Computed values

O2 Rb2 S2 U1 [C2/m] by r2SCAN+rVV10 => electric field gradient V$_{zz}$ at O 0.92 ×10²¹ V/m², O-site field-gradient asymmetry parameter 0.76, abs(C$_Q$) for O 0.572 MHz, O NQR frequency ν$_{NQR}$ (highest line) 0.157 MHz, electric field gradient V$_{zz}$ at S -4.94 ×10²¹ V/m², S-site field-gradient asymmetry parameter 0.07
C$_{15}$H$_{12}$N$_2$O [P2$_1$] by r2SCAN+rVV10 => electric field gradient V$_{zz}$ at O -17.8 ×10²¹ V/m², O-site field-gradient asymmetry parameter 0.25, abs(C$_Q$) for O 11.0 MHz, O NQR frequency ν$_{NQR}$ (highest line) 3.26 MHz
Sr2RhAs2 [C2/m] by r2SCAN+rVV10 => electric field gradient V$_{zz}$ at Rh 3.12 ×10²¹ V/m², Rh-site field-gradient asymmetry parameter 0.93
lead zinc cobalt fluoride PbZnCoF$_6$ [P$\bar{3}$1c] by r2SCAN+U => electric field gradient V$_{zz}$ at Co 9.64 ×10²¹ V/m², Co-site field-gradient asymmetry parameter 0.00, abs(C$_Q$) for Co 97.9 MHz, Co NQR frequency ν$_{NQR}$ (highest line) 21.0 MHz, electric field gradient V$_{zz}$ at F -6.19 ×10²¹ V/m², F-site field-gradient asymmetry parameter 0.07
manganese gold carbide Mn$_2$AuC [P6$_3$/mmc] by r2SCAN => electric field gradient V$_{zz}$ at Mn 0.20 ×10²¹ V/m², Mn-site field-gradient asymmetry parameter 0.00, abs(C$_Q$) for Mn 1.61 MHz, Mn NQR frequency ν$_{NQR}$ (highest line) 0.482 MHz, C-site field-gradient asymmetry parameter 0.00
Ba-Fe-Ga compound BaFeGa$_3$ [Pm$\bar{3}$m] by r2SCAN => electric field gradient V$_{zz}$ at Ba 0.00 ×10²¹ V/m², electric field gradient V$_{zz}$ at Fe 0.00 ×10²¹ V/m², electric field gradient V$_{zz}$ at Ga -15.4 ×10²¹ V/m², Ga-site field-gradient asymmetry parameter 0.00, abs(C$_Q$) for Ga 63.7 MHz, Ga NQR frequency ν$_{NQR}$ (highest line) 31.9 MHz
ordered Ba$_{0.5}$Sr$_{0.5}$AgSeF [P4mm] by r2SCAN => electric field gradient V$_{zz}$ at Ag 1.43 ×10²¹ V/m², Ag-site field-gradient asymmetry parameter 0.80, electric field gradient V$_{zz}$ at Ba 1.29 ×10²¹ V/m², Ba-site field-gradient asymmetry parameter 0.00, abs(C$_Q$) for Ba 7.34 MHz, Ba NQR frequency ν$_{NQR}$ (highest line) 3.67 MHz
Hf-Cu-Al compound HfCuAl [P$\bar{6}$2m] by r2SCAN => electric field gradient V$_{zz}$ at Hf -21.7 ×10²¹ V/m², Hf-site field-gradient asymmetry parameter 0.55, abs(C$_Q$) for Hf 1767 MHz, Hf NQR frequency ν$_{NQR}$ (highest line) 367 MHz, electric field gradient V$_{zz}$ at Al -0.84 ×10²¹ V/m², Al-site field-gradient asymmetry parameter 0.17
GaMo4Te4S4 [F-43m] by r2SCAN => electric field gradient V$_{zz}$ at Ga 0.62 ×10²¹ V/m², Ga-site field-gradient asymmetry parameter 0.31, abs(C$_Q$) for Ga 2.58 MHz, Ga NQR frequency ν$_{NQR}$ (highest line) 1.31 MHz, electric field gradient V$_{zz}$ at Mo -3.21 ×10²¹ V/m², Mo-site field-gradient asymmetry parameter 0.59
V-Fe-Ir compound V$_6$FeIr [Amm2] by r2SCAN => electric field gradient V$_{zz}$ at Fe -2.06 ×10²¹ V/m², Fe-site field-gradient asymmetry parameter 0.56
strontium magnesium iridium oxide Sr$_2$MgIrO$_6$ [Fm$\bar{3}$m] by r2SCAN => electric field gradient V$_{zz}$ at Sr 0.20 ×10²¹ V/m², Sr-site field-gradient asymmetry parameter 0.00, abs(C$_Q$) for Sr 1.49 MHz, Sr NQR frequency ν$_{NQR}$ (highest line) 0.249 MHz, electric field gradient V$_{zz}$ at Mg 0.00 ×10²¹ V/m², electric field gradient V$_{zz}$ at O 7.30 ×10²¹ V/m²
At4 O12 Pb1 [P$\bar{1}$] by r2SCAN => electric field gradient V$_{zz}$ at Pb 21.3 ×10²¹ V/m², Pb-site field-gradient asymmetry parameter 0.93
B2 Ir1 La2 N2 Ni1 [P$\bar{4}$m2] by r2SCAN => electric field gradient V$_{zz}$ at N -0.43 ×10²¹ V/m², abs(C$_Q$) for N 0.215 MHz, N NQR frequency ν$_{NQR}$ (highest line) 0.179 MHz
Al2 B2 O7 Sn1 [R32] by r2SCAN => electric field gradient V$_{zz}$ at B 2.68 ×10²¹ V/m², B-site field-gradient asymmetry parameter 0.00, abs(C$_Q$) for B 2.63 MHz, B NQR frequency ν$_{NQR}$ (highest line) 1.32 MHz
francium silver gold chloride Fr$_2$AgAuCl$_6$ [I4/mmm] by r2SCAN+rVV10 => electric field gradient V$_{zz}$ at Fr 4.35 ×10²¹ V/m², Fr-site field-gradient asymmetry parameter 0.00, electric field gradient V$_{zz}$ at Ag -14.6 ×10²¹ V/m², Ag-site field-gradient asymmetry parameter 0.00
francium lithium iodide FrLi$_2$I$_3$ [P$\bar{4}$m2] by r2SCAN+rVV10 => electric field gradient V$_{zz}$ at Fr -5.83 ×10²¹ V/m², Fr-site field-gradient asymmetry parameter 0.00, electric field gradient V$_{zz}$ at Li 0.018 ×10²¹ V/m², Li-site field-gradient asymmetry parameter 0.68, abs(C$_Q$) for Li 0.018 MHz, Li NQR frequency ν$_{NQR}$ (highest line) 0.010 MHz
potassium barium chloride K$_6$BaCl$_8$ [Fm$\bar{3}$m] by r2SCAN+rVV10 => electric field gradient V$_{zz}$ at K 0.031 ×10²¹ V/m², K-site field-gradient asymmetry parameter 0.81, abs(C$_Q$) for K 0.045 MHz, K NQR frequency ν$_{NQR}$ (highest line) 0.025 MHz, electric field gradient V$_{zz}$ at Ba 0.00 ×10²¹ V/m²
La-Pd-Au compound La$_4$Pd$_{12}$Au [Im$\bar{3}$m] by r2SCAN => electric field gradient V$_{zz}$ at La -0.95 ×10²¹ V/m², La-site field-gradient asymmetry parameter 0.00, abs(C$_Q$) for La 4.73 MHz, La NQR frequency ν$_{NQR}$ (highest line) 1.01 MHz, electric field gradient V$_{zz}$ at Au 0.00 ×10²¹ V/m²
Sr3ZnGa3 [C2/m] by r2SCAN => electric field gradient V$_{zz}$ at Zn 4.92 ×10²¹ V/m², Zn-site field-gradient asymmetry parameter 0.07, abs(C$_Q$) for Zn 14.5 MHz, Zn NQR frequency ν$_{NQR}$ (highest line) 4.35 MHz
Sr-Rh-Au compound Sr$_2$RhAu [Amm2] by r2SCAN => electric field gradient V$_{zz}$ at Rh 2.97 ×10²¹ V/m²
Na2Cr3Te2Se4 [C2/m] by r2SCAN => electric field gradient V$_{zz}$ at Se -8.13 ×10²¹ V/m², Se-site field-gradient asymmetry parameter 0.04
ordered VTe$_{0.5}$Se$_{1.5}$ [P$\bar{6}$m2] by r2SCAN+rVV10 => electric field gradient V$_{zz}$ at Te -19.9 ×10²¹ V/m², Te-site field-gradient asymmetry parameter 0.00
Ta-V-W compound TaV$_4$W [F$\bar{4}$3m] by r2SCAN => electric field gradient V$_{zz}$ at Ta 0.00 ×10²¹ V/m², electric field gradient V$_{zz}$ at V 3.20 ×10²¹ V/m², V-site field-gradient asymmetry parameter 0.00, abs(C$_Q$) for V 4.03 MHz, V NQR frequency ν$_{NQR}$ (highest line) 0.863 MHz, electric field gradient V$_{zz}$ at W 0.00 ×10²¹ V/m²
lithium thallium indium chloride Li$_2$TlInCl$_6$ [R$\bar{3}$] by r2SCAN+rVV10 => electric field gradient V$_{zz}$ at In 1.11 ×10²¹ V/m², In-site field-gradient asymmetry parameter 0.00, abs(C$_Q$) for In 20.7 MHz, In NQR frequency ν$_{NQR}$ (highest line) 3.46 MHz, electric field gradient V$_{zz}$ at Cl 10.0 ×10²¹ V/m², Cl-site field-gradient asymmetry parameter 0.15